{"formula": "LaAg3Ga2", "sg": "C2/m", "xc": "r2SCAN", "nearest neighbours (Ga–Ga) [Å]": 2.43, "nearest neighbours (Ag–Ga) [Å]": 2.60, "nearest neighbours (La–Ga) [Å]": 3.22}
{"formula": "Ba2LaRuO6", "sg": "P-1", "case": "point defect Cl_{O} (site 1 of 3), 1/24 substitution", "xc": "r2SCAN+D3(BJ)", "remark": "not the ground state", "net spin moment of the cell [μB]": 11, "largest spin moment on one atom [μB]": 1.675}